r2SCAN+U gives CuCrO4 (C2/c) a volume of the unit cell (Z = 4) of 292.3 Å³ and a volume per atom of 12.18 Å³. SevenNet-0 (machine-learned potential) predicts that TiNb5NiPt (Pmm2) has a conventional cell volume (Z = 1) of 136.4 Å³. r2SCAN+rVV10 gives LiGe3N4 (Aea2) a conventional cell volume (64 atoms) of 750.1 Å³ and a volume per atom of 11.72 Å³. PET-OMat-S (machine-learned potential) gives MgAg2SiS2TeSe (Cc) a cell volume (32 atoms) of 879.8 Å³ and a volume per atom of 27.49 Å³. DFT-PBEsol gives Ga3Al2N4As (Cm) a volume of the unit cell (Z = 2) of 253.6 Å³. DFT (r2SCAN) gives LaNiO3 (Pnma) a cell volume (Z = 4) of 225.6 Å³. SevenNet-l3i5 (machine-learned potential) gives Sr2ZrSnO6 (P4/mcc) a volume of the conventional unit cell (20 atoms) of 281.9 Å³. r2SCAN+rVV10 gives SrHg2As2 (P-3m1) a unit cell volume (Z = 1) of 128.8 Å³. DFT (r2SCAN) gives Sc5Zr5Bi6 (Amm2) a volume of the conventional unit cell of 775.0 Å³ and a number of atoms in the cell of 32. DFT (r2SCAN) gives BaCuSeF (P4/nmm) a unit cell volume of 163.4 Å³ and a number of atoms in the cell of 8. PET-MAD-S 1.6+D3(BJ) (machine-learned potential) predicts that W2Mo2SSe7 (P3m1) has a conventional cell volume of 243.9 Å³, a number of atoms in the cell of 12 and a volume per atom of 20.33 Å³. r2SCAN+rVV10 gives Mo a volume of the conventional unit cell of 31.17 Å³, a number of atoms in the cell of 2 and a volume per atom of 15.59 Å³. DFT-PBE gives wurtzite CdSe a cell volume of 119.0 Å³ and a number of atoms in the cell of 4. DFT (r2SCAN) predicts that LuBi(BO3)2 (R-3) has a volume of the unit cell (hexagonal axes) of 363.3 Å³ and a number of atoms in the cell of 30. MEAM (force field) gives Fe2Pt7 (P-31m) a cell volume V (9 atoms) of 129.2 Å³. DFT (LDA) predicts that SnHg3Se3Te (P4mm) has a unit cell volume (8 atoms) of 193.9 Å³.